DFT results

| formula | symmetry | functional | formation energy from the elements [eV atom⁻¹] |
|---|---|---|---|
| Ru4ZnSi3 | P4/nbm, #125 | r2SCAN | -0.6 |
| CuCr(PO4)2 | P2_1/m, #11 | r2SCAN+U | -2.1 |